DFT results

Q: What does r2SCAN give for Ni3Ga2Ge (space group P-6m2)?
A: The unit cell volume is 82.98 Å³ and the number of atoms in the cell is 6.

Task: estimate the PET-OMat-S (machine-learned potential) result for cubic PuIn3 (space group Pm-3m).
Answer: unit cell volume 101.6 Å³ and number of atoms in the cell 4

Q: What does PBEsol give for orthorhombic Hg4S3Te (space group Amm2)?
A: The unit cell volume is 440.5 Å³ and the number of formula units Z is 2.

Task: estimate the GFN1-xTB (tight binding) result for monoclinic SiGe (space group Cm).
Answer: unit cell volume 369.9 Å³ and number of atoms in the cell 16

Q: What does r2SCAN give for hexagonal Sc2AsSe (space group P63/mmc)?
A: The unit cell volume is 165.0 Å³ and the number of atoms in the cell is 8.

Q: What does r2SCAN give for monoclinic BaCu3AuTe2 (space group P21/m)?
A: The unit cell volume is 316.4 Å³ and the number of atoms in the cell is 14.

Task: estimate the r2SCAN result for antifluorite rubidium selenide (space group Fm-3m).
Answer: unit cell volume (Z = 4) 522.1 Å³ and volume per atom 43.51 Å³

Q: What does rev-vdW-DF2 give for rhombohedral CrMn3Te8 (space group R-3m)?
A: The unit cell volume (hexagonal axes, Z = 3) is 926.5 Å³ and the volume per atom is 25.74 Å³.

Task: estimate the PET-OMat-S (machine-learned potential) result for rhombohedral MgInAsSe (space group R3m).
Answer: unit cell volume (hexagonal axes, 12 atoms) 342.7 Å³

Q: What does PBEsol give for monoclinic Cu2Al2SeSTe2 (space group C2)?
A: The unit cell volume is 368.5 Å³ and the number of formula units Z is 2.

Q: What does PET-MAD-S 1.6 (machine-learned potential) give for cubic Pt7In (space group Fm-3m)?
A: The unit cell volume is 503.4 Å³ and the number of formula units Z is 4.

Q: What does r2SCAN give for Ag2MgSiO4 (space group I-42m)?
A: The unit cell volume (Z = 2) is 206.0 Å³.

Q: What does mBEEF give for hexagonal NaPd3B (space group P6/mmm)?
A: The unit cell volume (Z = 2) is 146.2 Å³.

Task: estimate the PBEsol result for MgCr5Se8 (space group F-43m).
Answer: unit cell volume 1166 Å³, number of atoms in the cell 56 and volume per atom 20.83 Å³

Q: What does SevenNet-l3i5 (machine-learned potential) give for tetragonal scandium niobate (ScNbO4) (space group P-4m2)?
A: The unit cell volume is 65.65 Å³ and the number of formula units Z is 1.

Task: estimate the PET-MAD-S 1.6 (machine-learned potential) result for zinc-blende ZnSe (space group F-43m).
Answer: unit cell volume 181.8 Å³, number of formula units Z 4 and volume per atom 22.73 Å³

Q: What does r2SCAN give for Ag2CuRhF6 (space group P21/c)?
A: The unit cell volume is 256.6 Å³ and the number of atoms in the cell is 20.

Q: What does PBEsol give for tetragonal Ti2VCN2 (space group I4/mmm)?
A: The unit cell volume (12 atoms) is 109.6 Å³.

Task: estimate the PBEsol result for tetragonal niobium arsenide (NbAs) (space group I41md).
Answer: unit cell volume (8 atoms) 137.2 Å³

Task: estimate the PBE result for chalcopyrite silver aluminium telluride.
Answer: unit cell volume 502.7 Å³, number of atoms in the cell 16 and volume per atom 31.42 Å³

Task: estimate the r2SCAN result for triclinic TaMo2Te4 (space group P-1).
Answer: unit cell volume (Z = 2) 374.6 Å³

Task: estimate the r2SCAN result for AgBa2Fe2N3 (space group Cc).
Answer: unit cell volume (Z = 4) 573.6 Å³

Q: What does PBEsol give for orthorhombic Fe4Pt3Mn (space group Pmmm)?
A: The unit cell volume (8 atoms) is 104.9 Å³ and the volume per atom is 13.12 Å³.

Task: estimate the r2SCAN result for hexagonal Ba2LaIn4B4N4 (space group P-6m2).
Answer: unit cell volume 316.4 Å³ and number of formula units Z 1

Task: estimate the r2SCAN result for rhombohedral Hf2AuAl3 (space group R-3m).
Answer: unit cell volume (hexagonal axes, 18 atoms) 309.2 Å³

Task: estimate the MACE-MPA-0 (machine-learned potential) result for zinc-blende AlAs (space group F-43m).
Answer: unit cell volume (Z = 4) 187.0 Å³

Q: What does HSEsol give for tetragonal Ta2Ge (space group I4/mmm)?
A: The unit cell volume (Z = 2) is 99.61 Å³ and the volume per atom is 16.60 Å³.

Task: estimate the r2SCAN result for orthorhombic Ca3WN4 (space group Pnma).
Answer: unit cell volume (Z = 4) 495.4 Å³ and volume per atom 15.48 Å³

Q: What does SevenNet-0 (machine-learned potential) give for tetragonal SmPtSi (space group I41md)?
A: The unit cell volume is 252.4 Å³, the number of atoms in the cell is 12 and the volume per atom is 21.04 Å³.

Task: estimate the PET-OMat-S (machine-learned potential) result for rhombohedral PtNi3 (space group R-3m).
Answer: unit cell volume (hexagonal axes, 12 atoms) 145.3 Å³

Q: What does EAM (force field) give for orthorhombic Co3Fe2Ni (space group Pmm2)?
A: The unit cell volume (6 atoms) is 67.38 Å³ and the volume per atom is 11.23 Å³.

Q: What does r2SCAN give for tetragonal Na2Fe2OSe2 (space group I4/mmm)?
A: The unit cell volume (Z = 2) is 244.0 Å³.